Simulation summary

monoclinic Ba₃Mo₂O₈ (C2); r2SCAN+U; barium phonon band centre: 93 cm-1; molybdenum phonon band centre: 247 cm-1; oxygen phonon band centre: 368 cm-1
Ga₅O₁₂Y₃ garnet; DFT-r2SCAN; yttrium phonon band centre: 186 cm-1; gallium phonon band centre: 249 cm-1; oxygen phonon band centre: 458 cm-1
hexagonal AgErPb (P-62m); DFT-r2SCAN; erbium phonon band centre: 86 cm-1; silver phonon band centre: 89 cm-1; lead phonon band centre: 91 cm-1
tetragonal BiKMn (P4/nmm); r2SCAN+rVV10; potassium phonon band centre: 113 cm-1; manganese phonon band centre: 140 cm-1; bismuth phonon band centre: 74 cm-1
Bi2MgZrO6 (R3); DFT-r2SCAN; bismuth phonon band centre: 98 cm-1; magnesium phonon band centre: 307 cm-1; zirconium phonon band centre: 226 cm-1; oxygen phonon band centre: 379 cm-1
Rb3FeS3 (P21/c); r2SCAN+rVV10; rubidium phonon band centre: 74 cm-1; iron phonon band centre: 207 cm-1; sulfur phonon band centre: 199 cm-1
orthorhombic B₄V₃ (Immm); DFT-r2SCAN; vanadium phonon band centre: 310 cm-1; boron phonon band centre: 655 cm-1
Rb4CdBr6 (R-3c); r2SCAN+rVV10; rubidium phonon band centre: 72 cm-1; cadmium phonon band centre: 94 cm-1; bromine phonon band centre: 87 cm-1
rhombohedral CoF₆Zn (R-3); r2SCAN+U; zinc phonon band centre: 182 cm-1; cobalt phonon band centre: 386 cm-1; fluorine phonon band centre: 328 cm-1
orthorhombic AsCu₃S₂Se₂ (Fmm2); DFT-r2SCAN; copper phonon band centre: 123 cm-1; arsenic phonon band centre: 177 cm-1; selenium phonon band centre: 149 cm-1; sulfur phonon band centre: 246 cm-1
tetragonal N₂OSr₃Zn (P4/mmm); DFT-r2SCAN; strontium phonon band centre: 136 cm-1; zinc phonon band centre: 185 cm-1; oxygen phonon band centre: 281 cm-1; nitrogen phonon band centre: 400 cm-1
C3H5NS2 (P-1); r2SCAN+rVV10; carbon phonon band centre: 784 cm-1; hydrogen phonon band centre: 1687 cm-1; nitrogen phonon band centre: 728 cm-1; sulfur phonon band centre: 261 cm-1